formula & symmetry & method & result \\
\hline
monoclinic NaHO & P2₁/m & hybrid DFT (HSE06) & cell volume (Z = 2) 66.19 Å³; volume per atom 11.03 Å³ \\
palladium bismuth aluminum iodide Pd₃Bi₂AlI₂ & I4̄m2 & DFT-LDA & cell volume (Z = 2) 382.3 Å³ \\
Ba₃WO₅Cl₂ & Imm2 & DFT (r2SCAN) & cell volume 451.2 Å³; number of atoms in the cell 22 \\
C₄H₇BrINS₂ & Cc & DFT (r2SCAN) & cell volume (Z = 4) 946.8 Å³ \\